## La-Ag-Al compound La<sub>2</sub>AgAl<sub>5</sub> (space group Cmcm, orthorhombic)
DFT-r2SCAN results
bulk resistivity times mean free path along the axis where the product is largest: 51.4 ×10⁻¹⁶ Ω m²

## Ag-Zn-In compound Ag<sub>5</sub>Zn<sub>4</sub>In (space group P4/mmm, tetragonal)
DFT-r2SCAN results
bulk resistivity times mean free path along the axis where the product is largest: 13.1 ×10⁻¹⁶ Ω m²

## Hf4PdZn (space group Cmmm)
DFT-r2SCAN results
bulk resistivity times mean free path along the axis where the product is largest: 27.0 ×10⁻¹⁶ Ω m²

## La2Ir4CuSi3 (space group P-4m2)
DFT-r2SCAN results
bulk resistivity times mean free path along the axis where the product is largest: 38.3 ×10⁻¹⁶ Ω m²